Calculated properties

Crystal  Symmetry  System  Method  RPBE ΔE_ads(*N) [eV]
DyGa  Cmcm, No. 63  (010) slab  RPBE  -0.99
Pr12AlGe8Si3  Amm2  (001) surface  RPBE  -0.67
Ba₄Mg  C2/m, No. 12  (201̄) slab  RPBE  -1.44
Ce₂Si₃  Imm2, No. 44  (001) slab  RPBE  -0.99